Computed values

Formula	Symmetry	Functional	Result
Na₃LiTc₂O₆	C2/m, no. 12	r2SCAN	energy above hull 0.0 meV/atom; cohesive energy 4.74 eV/atom; density 4.76 g/cm³
Ag₂ZnSiSe₂Te₂	C2, no. 5	r2SCAN	volume 26.9 Å³/atom